Computed values

compound & space group & case & functional & remark & result \\
\hline
Al$_{7}$N$_{8}$Sc & Cm, no. 8 & holes in the valence band & r²SCAN + spin-orbit coupling & - & Seebeck coefficient at 600 K (doping 1e+18 per cm³) 807 μV/K; Seebeck coefficient at 600 K (doping 1e+19 per cm³) 609 μV/K; Seebeck coefficient at 600 K (doping 1e+20 per cm³) 411 μV/K; Seebeck coefficient at 600 K (doping 1e+21 per cm³) 214 μV/K \\
Cl$_{2}$Zn & I-42d, no. 122 & holes in the valence band & HSE06 + spin-orbit coupling & - & Seebeck coefficient at 600 K (doping 1e+18 per cm³) 770 μV/K; Seebeck coefficient at 600 K (doping 1e+19 per cm³) 572 μV/K; Seebeck coefficient at 600 K (doping 1e+20 per cm³) 376 μV/K; Seebeck coefficient at 600 K (doping 1e+21 per cm³) 193 μV/K \\
In$_{7}$Te$_{10}$ & R32, no. 155 & holes in the valence band & DFT-HSE06 & - & Seebeck coefficient at 600 K (doping 1e+18 per cm³) 658 μV/K; Seebeck coefficient at 600 K (doping 1e+19 per cm³) 459 μV/K; Seebeck coefficient at 600 K (doping 1e+20 per cm³) 257 μV/K; Seebeck coefficient at 600 K (doping 1e+21 per cm³) 28 μV/K \\
Ga$_{3}$InSb$_{4}$ & P-43m, no. 215 & holes in the valence band & r²SCAN + spin-orbit coupling & The undoped crystal's own electrons and holes change the coefficient by 10 μV/K or more up to 10¹⁹ per cm³ at 300 K, up to 10¹⁹ at 600 K and up to 10¹⁹ at 900 K, and the second set's often at heavier doping and lower temperature too. Those values, of which some even have their sign reversed, hang on the gap, and on giving electrons and holes the same relaxation time. r2SCAN can close a real gap & Seebeck coefficient at 600 K (doping 1e+18 per cm³) -36 μV/K; Seebeck coefficient at 600 K (doping 1e+19 per cm³) 187 μV/K; Seebeck coefficient at 600 K (doping 1e+20 per cm³) 128 μV/K \\
GeO$_{8}$Sn$_{3}$ & Immm, no. 71 & electrons as charge carriers & HSE06 + spin-orbit coupling & - & Seebeck coefficient at 600 K (doping 1e+18 per cm³) -398 μV/K; Seebeck coefficient at 600 K (doping 1e+19 per cm³) -208 μV/K; Seebeck coefficient at 600 K (doping 1e+20 per cm³) -67 μV/K \\
In$_{2}$MgO$_{6}$Sn & R3, no. 146 & holes in the valence band & r²SCAN + spin-orbit coupling & - & Seebeck coefficient at 600 K (doping 1e+18 per cm³) 826 μV/K; Seebeck coefficient at 600 K (doping 1e+19 per cm³) 628 μV/K; Seebeck coefficient at 600 K (doping 1e+20 per cm³) 430 μV/K; Seebeck coefficient at 600 K (doping 1e+21 per cm³) 233 μV/K \\
Cu$_{2}$HgS$_{2}$SnTe$_{2}$ & Fmm2, no. 42 & electrons as charge carriers & HSE06 + spin-orbit coupling & - & Seebeck coefficient at 600 K (doping 1e+18 per cm³) -204 μV/K; Seebeck coefficient at 600 K (doping 1e+19 per cm³) -210 μV/K; Seebeck coefficient at 600 K (doping 1e+20 per cm³) -84 μV/K \\
Bi2OS2 & P4/nmm & holes & HSE06 + spin-orbit coupling & - & Seebeck coefficient at 600 K (doping 1e+18 per cm³) 505 μV/K; Seebeck coefficient at 600 K (doping 1e+19 per cm³) 351 μV/K; Seebeck coefficient at 600 K (doping 1e+20 per cm³) 154 μV/K; Seebeck coefficient at 600 K (doping 1e+21 per cm³) 35 μV/K \\